When amorphous Al0.4Si0.3Mg0.23P0.07O1.6 is calculated with r2SCAN+rVV10 (remark: a learned potential made the glass; this method failed its lab check; its conductivities tend to be low), the harmonic (Allen-Feldman) thermal conductivity at 600 K is 1.34 W m⁻¹ K⁻¹.